Calculated properties

[DFT-r2SCAN] Ni9AlB8 (Cmcm): DOS at the Fermi level = 0.46 per eV per atom
[DFT-r2SCAN] Ir3Zn7 (C2/m): DOS at the Fermi level = 0.26 per eV per atom
[DFT-r2SCAN] La2CoZn16 (R3m, rhombohedral): DOS at the Fermi level = 0.35 per eV per atom
[DFT-r2SCAN] MgNi6Sn (P-6m2): DOS at the Fermi level = 0.70 per eV per atom
[DFT-r2SCAN] YZrMn4Ge4 (P4/mmm, tetragonal): DOS at the Fermi level = 0.49 per eV per atom
[DFT-r2SCAN] Zr4GaC3 (P63/mmc, hexagonal): DOS at the Fermi level = 0.18 per eV per atom
[DFT-r2SCAN] Mg8Pd2Zn (Cm): DOS at the Fermi level = 0.33 per eV per atom
[r2SCAN+rVV10] SnTaS4 (C2/m, monoclinic): DOS at the Fermi level = 0.44 per eV per atom
[DFT-r2SCAN] Sr4Au2Zn (R-3m): DOS at the Fermi level = 0.92 per eV per atom
[DFT-r2SCAN] Ta2Mo13 (P-1): DOS at the Fermi level = 0.46 per eV per atom
[DFT-r2SCAN] CrIrSe4 (P21/c, monoclinic): DOS at the Fermi level = 0.39 per eV per atom
[DFT-r2SCAN] niobium (Im-3m, cubic): DOS at the Fermi level = 1.42 per eV per atom